Calculated properties

Cs3Pu4Br12 [Immm] was studied in HSE06, where its calculated energy gap for one spin direction equals 5.81 eV.

Na2MnCrSe4 [P2/m] was studied in HSE06, where its calculated energy gap for one spin direction equals 2.72 eV.

Within HSE06, ordered MnSe1.5S0.5 [Pm] is found to have a calculated energy gap for one spin direction of 1.59 eV.

Fe3Sb(PO4)6 [R3] was studied in HSE06, where its calculated energy gap for one spin direction equals 3.96 eV.